First-principles data

| Crystal | Space group | Functional | Result | observed |
|---|---|---|---|---|
| LaPt2SrZn2 | #164 | r2SCAN | elastic constant C11 110 GPa; elastic constant C12 102 GPa; elastic constant C13 49.9 GPa; elastic constant C33 69.8 GPa; elastic constant C44 21.0 GPa; elastic constant C14 -1.4 GPa | - |
| La4MgRu | F-43m | r2SCAN | elastic constant C11 63.5 GPa; elastic constant C12 35.2 GPa; elastic constant C44 16.2 GPa | - |
| AgGeTaO5 | C2/c | r2SCAN | elastic constant C46 1.7 GPa | - |
| Pb | Fm-3m | r2SCAN | elastic constant C11 51.2 GPa; elastic constant C12 40.6 GPa; elastic constant C44 16.9 GPa | C11 49.5 GPa (single crystal, 298 K, adiabatic), C12 39 GPa (fcc), C44 14.4 GPa (single crystal, 293 K, ultrasonic) |
| Ho2(C2O4)(HPO3)2·4H2O | P-1 | r2SCAN | elastic constant C24 8.9 GPa; elastic constant C25 2.8 GPa; elastic constant C26 -15.2 GPa; elastic constant C34 7.7 GPa; elastic constant C35 13.6 GPa; elastic constant C36 -3.3 GPa | - |
| Bi4Pd4Zr3 | #6 | r2SCAN | elastic constant C11 100 GPa; elastic constant C12 63.8 GPa; elastic constant C13 72.1 GPa; elastic constant C22 131 GPa; elastic constant C23 85.9 GPa; elastic constant C33 129 GPa | - |
| Ag5Al6Ga | #12 | r2SCAN | elastic constant C11 127 GPa; elastic constant C12 75.7 GPa; elastic constant C13 67.3 GPa; elastic constant C22 133 GPa; elastic constant C23 69.3 GPa; elastic constant C33 187 GPa | - |
| Na6ZnF8 | Fm-3m | r2SCAN | elastic constant C11 97.1 GPa; elastic constant C12 23.9 GPa; elastic constant C44 26.3 GPa | - |